Simulation summary

Task: estimate the r2SCAN with HSE06 band edges result for the point defect V_S in tetragonal BiAl₂S₄ (#126) (under the most favorable growth conditions for the defect).
Answer: formation energy with Fermi level in mid gap 2.48 eV

Q: What does r2SCAN+rVV10 with HSE06 band edges give for the Cu₃Al(100) [Pmmn]/CsICl₂(11-20) [R-3m] contact (remark: this method failed a lab check: a barrier's change between two metals on one substrate)?
A: The electron barrier is 1.53 eV and the hole barrier is 1.68 eV.

Q: What does r2SCAN give for tetragonal Zn₂InGa₆ (#123)?
A: The formation energy is 0.12 eV/atom.

Task: estimate the r2SCAN result for tetragonal Sr₂MnPt₄Ge₃ (#115).
Answer: states at the Fermi level per eV per atom of its element (Sr 4d) 0.37, states at the Fermi level per eV per atom of its element (Mn 3d) 0.17, states at the Fermi level per eV per atom of its element (Pt 5d) 0.29, states at the Fermi level per eV per atom of its element (Ge 4s) 0.038 and states at the Fermi level per eV per atom of its element (Ge 4p) 0.51

Q: What does r2SCAN give for tetragonal Mg₂HgCdSe₄ (#121)?
A: The electronic permittivity by r2SCAN is 5.85.

Q: What does r2SCAN+U give for monoclinic Ca₂NbMoO₆ (#14)?
A: The field gradient Vzz (Ca) is -2.30 ×10²¹ V/m², the field gradient's asymmetry (Ca) is 0.25, the quadrupole coupling size (Ca) is 2.27 MHz, the highest NQR line (Ca) is 0.484 MHz, the field gradient Vzz (Nb) is -1.84 ×10²¹ V/m² and the field gradient's asymmetry (Nb) is 0.67.

Task: estimate the r2SCAN+rVV10 result for tetragonal Fr₃Ge₂Cl₇ (#139).
Answer: energy above hull 24 meV/atom, density 4.58 g/cm³ and formation energy with spin-orbit coupling -1.671 eV/atom

Q: What does r2SCAN+rVV10 with HSE06 band edges give for the point defect As_Se in 1T-zirconium(IV) selenide?
A: The transition level above valence band (+3/+2) is 0.03 eV and the transition level below conduction band (+3/+2) is 0.93 eV.

Q: What does r2SCAN+rVV10 shifted to the HSE06 gap give for monoclinic K₃NdBi₂Se₆ (#12)?
A: The refractive index at 589 nm (perpendicular to the ab plane) is 2.78, the refractive index at 589 nm (along b) is 3.17 and the refractive index at 589 nm (along a) is 3.17.

Q: What does r2SCAN give for grossite monocalcium dialuminate?
A: The Frohlich mass (hole) is 3.4 m_e and the Frohlich mass (electron) is 0.44 m_e.

Q: What does r2SCAN give for hexagonal Tl₃PO₄ (trithallium phosphate) (#173)?
A: The mean electronic relative permittivity is 4.261, the long-wavelength refractive index (mean over directions) is 2.064 and the birefringence (extraordinary less ordinary index) is 0.056.

Q: What does r2SCAN+rVV10 give for In₀.₄₈Ga₀.₃₆Sn₀.₁₆O₁.₅₈ glass (remark: a learned potential made the glass)?
A: The mean Born charge (Ga) is 2.97 e, the mean Born charge (In) is 3.27 e, the mean Born charge (O) is -2.08 e and the mean Born charge (Sn) is 4.01 e.